At the r2SCAN+rVV10 level, K2U2TiSe6 (space group C2/m) shows a magnetisation of 0.21 T and a spin polarisation at Fermi level of 100 %. According to r2SCAN+rVV10, NpH2Cl8 (space group C2/m) has a magnetisation of 0.042 T.